[r2SCAN+rVV10] Ba₅S₄Te [C2/m, monoclinic]: average volume per atom = 35 A^3/atom
[r²SCAN] Ti6SiN4 [Cmcm], (001) surface, ending in Ti over N: work function = 3.4 eV
[r2SCAN and r2SCAN+rVV10] FPS₃ [Pc, monoclinic]: refractive index with the optical electric field at polar angle 31° from the z-axis and azimuthal angle 0° from the x-axis = 1.884, refractive index nb (E ∥ b) = 1.990, refractive index with the optical electric field at polar angle 59° from the z-axis and azimuthal angle 180° from the x-axis = 2.066
[HSE06] quartz (silica) [P3₂21, trigonal], copper–carbon complex (Cuᵢ–C(O)) (remark: the host may rearrange around C_O–Cu_i(-3); C_O–Cu_i(-3) may not be converged): E(3−/−) - E_VBM = 7.47 eV, E_CBM - E(3−/−) = 0.31 eV
[r²SCAN] Hg₂O₃Zn [Cmc2₁, orthorhombic] (remark: has imaginary modes; may be too low, without LO-TO splitting): upper limit of the phonon spectrum = 524 cm⁻¹
[PET-OMAD-S (machine-learned potential)] Ta₄V₃ [P6/mmm, hexagonal], neutral antisite vanadium on the tantalum sublattice (14-fold site), supercell size: 28 atoms, chemical potential limit: V-rich: ΔEf = 0.0 eV
[r²SCAN] KLiRhF5 [C2/c]: electron density-of-states effective mass = 9.5 mₑ, effective density of states in the conduction band at room temperature = 7.4e+20 cm⁻³, energy separation to the next conduction band = 0.81 eV, valence-band hole effective mass = 4.6 mₑ, density-of-states mass md* for holes = 14 mₑ, effective density of states for holes at room temperature = 1.4e+21 cm⁻³
[r2SCAN+rVV10 shifted to the HSE06 gap] C₂₀H₁₂Cd₃N₁₄S₆ [P-1, triclinic]: index of refraction at 589 nm along a principal axis tilted 25° from a = 1.73, refractive index for 589 nm light polarised at an angle of 45° to the b-axis = 1.83, n (λ = 589 nm, E at 19° to c) = 2.25
[HSE06] Al₂ScSi [I-4m2, tetragonal], neutral scandium vacancy (V(Sc)), relative to the pure elements, supercell of 36 atoms (remark: doubtful: it includes the strain energy of another functional's geometry): ΔEf = 2.2 eV
[r2SCAN + SOC] BiRuTe [P2₁/c, monoclinic], conduction electrons (remark: The undoped crystal's own electrons and holes change the coefficient by 10 μV/K or more up to 10¹⁹ per cm³ at 600 K and up to 10²⁰ at 900 K, and the second set's often at heavier doping and lower temperature too. Those values hang on the gap, and on giving electrons and holes the same relaxation time. r2SCAN usually makes a gap too narrow. HSE06 gives these bands a gap of 0.76 eV): maximum PF/τ at room temperature with a Seebeck coefficient of at least 100 μV/K in magnitude = 10 ×10¹⁰ W/(m K² s)
[HSE06] F₆Hg₃O₂V [C2/m, monoclinic]: theoretical band gap Eg = 2.6 eV
[r²SCAN] ScO (scandium monoxide) [P6₃/m, hexagonal]: shortest Sc–O distance = 2.06 angstrom
[r2SCAN+rVV10] Ba₂O₂Sb₂Se₃ [C2/m, monoclinic]: second-order elastic constant C11 = 62.6 GPa, second-order elastic constant C12 = 36.0 GPa, second-order elastic constant C13 = 24.6 GPa, second-order elastic constant C22 = 93.2 GPa, second-order elastic constant C23 = 17.3 GPa, second-order elastic constant C33 = 75.7 GPa
[GGA-PBEsol] HfP₂Sc [I4₁/amd, tetragonal], (110) surface plane, thickness t = 7.4 Å: work function = 4.1 eV
[r²SCAN] CdHgZn2S4 [R3m]: average volume per atom = 22 A^3/atom
[BEEF-vdW] B₄TaW₃ [Amm2, orthorhombic], +3% biaxial strain parallel to (100), zero out-of-plane strain: electronic DOS in a window of about ±0.2 eV centered on the Fermi energy = 0.357 states/eV per atom
[HSE06 + SOC] PbZrO4 [I41md], electrons: (S²σ/τ)_max at room temperature = 2.3 ×10¹⁰ W/(m K² s), (S²σ/τ)_max at T = 600 K = 6.2 ×10¹⁰ W/(m K² s), (S²σ/τ)_max at T = 900 K = 11 ×10¹⁰ W/(m K² s)
[r²SCAN] NaAgO [I4/mmm]: 4d-projected electron count per Ag site in the occupied bands = 9.7, centroid of the occupied Ag 4d PDOS (E_VBM = 0) = -3.28 eV, 2p-projected electron count per O site in the occupied bands = 5.2, centroid of the occupied O 2p PDOS (E_VBM = 0) = -2.42 eV
[r²SCAN] GaLa₂Si₃ [Imm2, orthorhombic]: average La Bader charge = 1.42 e, average Ga Bader charge = -0.52 e, average Si Bader charge = -0.77 e
[r²SCAN] La₂Mn₂O₃Se₂ [I4/mmm, tetragonal], calculated at 300 K: v_median of heat carriers along the axis of smallest κ = 1.4 km s⁻¹, median relaxation time of heat-carrying phonons along the lowest-κ direction = 6.8 ps
[r²SCAN] GaIrS₂Sn [Cm, monoclinic] (remark: signs depend on the cell's orientation): piezoelectric stress coefficient e11 = -0.51 C/m², piezoelectric stress coefficient e12 = -0.47 C/m², piezoelectric stress coefficient e13 = -0.21 C/m², piezoelectric stress coefficient e15 = -0.06 C/m², piezoelectric stress coefficient e24 = -0.40 C/m², piezoelectric stress coefficient e26 = 0.15 C/m²
[HSE06] AuCaGa [Pnma, orthorhombic], strained +5.4% in shear between [001] and [100]: theoretical band gap Eg = 0.0 eV
[r²SCAN] Mg2InGa6 [Immm]: 4p-projected electron count per Ga site in the occupied bands = 2.4, normalized first moment of the occupied Ga 4p projected density of states about EF = -3.40 eV
[r²SCAN] Cr₄GeSe₈ [F-43m, cubic], calculated at 300 K: frequency at which the normalised accumulated lattice thermal conductivity reaches 50% = 37 cm⁻¹, frequency at which the normalised accumulated lattice thermal conductivity reaches 90% = 73 cm⁻¹
[r2SCAN+rVV10] C₂₂H₁₂S₂ [P1, triclinic]: distance to the convex hull = 159 meV/atom, cohesive energy (E_coh) = 5.61 eV per atom, crystallographic density Dx = 1.55 g cm⁻³
[HSE06] cubic Sc2O3 [Ia-3], N on O's site next to Si on Sc's site: E(4+/5+) - E_VBM = 0.77 eV, E_CBM - E(4+/5+) = 4.93 eV, E(3+/4+) - E_VBM = 1.49 eV, E_CBM - E(3+/4+) = 4.21 eV, E(2+/3+) - E_VBM = 1.86 eV, E_CBM - E(2+/3+) = 3.83 eV
[r²SCAN] O₆RbVW [Cc, monoclinic]: E_f = -2.5 eV per atom
[r²SCAN] Ca2Pd12As7 [P-3]: 4d-projected electron count per Pd site in the occupied bands = 9.2, normalized first moment of the occupied Pd 4d projected density of states about EF = -3.43 eV, 4s-projected electron count per As site in the occupied bands = 1.6, normalized first moment of the occupied As 4s projected density of states about EF = -11.98 eV, 4p-projected electron count per As site in the occupied bands = 3.7, normalized first moment of the occupied As 4p projected density of states about EF = -4.41 eV
[B3LYP] BaO₅PdTb₂ [P4/mbm, tetragonal] (remark: doubtful): theoretical widest band gap in the vicinity of the Fermi level = 4.116 eV
[r2SCAN+U+rVV10] BrCoF [C2/m, monoclinic]: distance to the convex hull = 65 meV/atom, crystallographic density Dx = 4.77 g cm⁻³
[r2SCAN+rVV10] AuBi₂Pt [P-3m1, trigonal]: shortest Pt–Au distance = 2.79 angstrom, shortest Pt–Bi distance = 2.86 angstrom
[r2SCAN+rVV10] Br₈Ca₃In₂ [C2/m, monoclinic]: E_f = -1.8 eV per atom